r2SCAN meta-GGA predicts that Sc$_6$Pb$_5$ (Ibam) has a formation energy per atom of -0.57 eV/atom.